crystal	symmetry	case	theory	remark	result
amorphous Si0.7Sc0.24Ti0.06OxNy (N/(N+O) = 0.37)	-	-	r²SCAN	a learned potential made the glass	formation energy -2.335 eV/atom
LuPS4 (lutetium thiophosphate)	P21/c	(1 1 0) slab, top layer S, then 2 S, from the bulk band edges	HSE	-	surface electron affinity 4.0 eV
alpha-Ga4GeO8	-	inner-shell 1s electrons of O atoms	HSE	-	binding energy from the valence band top 527.20 eV
BaGaIO6	P312	-	r²SCAN	-	shear modulus 43.7 GPa; Young's modulus 114 GPa; Poisson ratio 0.31; density 5.32 g/cm³; hydrostatic bulk modulus 93.5 GPa; universal anisotropy index 1.1
Cr3TeBr7	P3m1	-	HSE	-	sizes of the largest moments within atomic spheres (Cr) 3.08 μB; sizes of the largest moments within atomic spheres (Te) 0.34 μB
Ba2CaS3	P-3m1	holes	r²SCAN+SOC	-	Seebeck coefficient at 300 K (doping 1e+18 per cm³) 520 μV/K; Seebeck coefficient at 300 K (doping 1e+19 per cm³) 329 μV/K; Seebeck coefficient at 300 K (doping 1e+20 per cm³) 175 μV/K; Seebeck coefficient at 300 K (doping 1e+21 per cm³) 76 μV/K
Gd3GaO6(110)/NaHoS2(0001) interface	-	-	r²SCAN+rVV10 with HSE06 band edges	4f levels left out	valence offset (film less substrate) -1.51 eV; conduction offset (film less substrate) 0.70 eV
L12 TaRh3(1 0 0) surface	-	top layer TaRh, then 2 Rh	r²SCAN	-	work function 4.8 eV
Rb2PdI2Br4	I4/mmm	-	r²SCAN+rVV10	-	quadrupole coupling size (I) 1957 MHz; highest NQR line (I) 587 MHz; field gradient Vzz (Br) 40.2 ×10²¹ V/m²; field gradient's asymmetry (Br) 0.03; quadrupole coupling size (Br) 300 MHz; highest NQR line (Br) 150 MHz
KHg5Cl11	C2/m	-	r²SCAN+rVV10 shifted to the HSE06 gap	-	onset of direct absorption at 1 per μm 4.30 eV; calculated onset above band gap 0.42 eV; onset of direct absorption at 10 per μm 4.97 eV; direct absorption at 589 nm 0.00 per μm; efficiency of an ideal solar cell 0.5 μm thick by direct absorption 0.0 %
FeTh2S5	C2/c	-	r²SCAN	without LO-TO splitting	highest zone-center phonon frequency 335 cm-1
La2Ir2In	C2/c	-	r²SCAN	-	states at the Fermi level per eV per atom of its element (La 5d) 0.53; states at the Fermi level per eV per atom of its element (La 4f) 0.069; states at the Fermi level per eV per atom of its element (Ir 5d) 0.47; states at the Fermi level per eV per atom of its element (In 5s) 0.042; states at the Fermi level per eV per atom of its element (In 5p) 0.44